DFT results

| crystal | space group | functional | remark | magnetic moment per formula unit [μB] |
|---|---|---|---|---|
| tetragonal Co$_2$MnTl$_3$ | P4/mmm, No. 123 | hybrid DFT (HSE06) | another spin order may be lower | 8.70 |
| AgScSe2 | R-3m | DFT (r2SCAN) | - | 0.00 |
| orthorhombic GaLaO$_6$Y$_2$ | Cmc2$_1$, No. 36 | DFT (r2SCAN) | - | 0.00 |
| Ni5(PO4)2(P2O7)2 | P21/c | r²SCAN+U | - | 9.76 |